Computed values

1. amorphous As31Sb15Se54: DFT-HSE06 (remark: a learned potential made the glass) calculated gap without tail states 2.013 eV
2. melt-quenched amorphous As32S68: DFT-HSE06 (remark: a learned potential made the glass) calculated gap without tail states 2.708 eV
3. melt-quenched amorphous As32Sb16Se52: DFT-HSE06 (remark: a learned potential made the glass) calculated gap without tail states 1.964 eV